Simulation summary

| Crystal | Symmetry | Functional | Remark | Magnetic moment [μB/formula unit] |
|---|---|---|---|---|
| Na3AgCr2O6 | P6_322 | r2SCAN | another spin order may be lower | 4.00 |
| Zr6Ta2NbC2N7 | R-3m | r2SCAN | - | 0.00 |
| CsLuO2 | Pna2_1 | r²SCAN+rVV10 | - | 0.00 |
| Zr3C2Te | P63/mmc | r2SCAN | - | 0.00 |
| RaFe2Se3 | Pm | r²SCAN+rVV10 | - | 0.00 |
| CdCrSn | P4/nmm | PBEsol+SOC | - | 0.00 |
| CrTaO4 | Pmn21 | PBEsol | another spin order may be lower | 3.0 |
| ThFe3B2 | P6/mmm | r2SCAN | the magnetic order is undecided | 0.00 |
| Ba4CaMnSi8B4O28 | Fmm2 | PBE0 | the magnetic order is undecided | 5.00 |
| Fe3Ga2 | R-3m | LDA | - | 5.80 |
| Ra2LuTaO6 | Fm-3m | HSE06 | - | 0.00 |
| Ca2Pd6P3 | P-62m | r2SCAN | - | 0.00 |
| NaTeF5 | Pnma | r²SCAN+rVV10 | - | 0.00 |
| Cu3Se2 | P-42_1m | r2SCAN | the magnetic order is undecided | 0.54 |
| TiCoGe | P-62m | PBE | - | 0.25 |
| SrFeInF7 | C2/c | PBE+U | another spin order may be lower | 4.0 |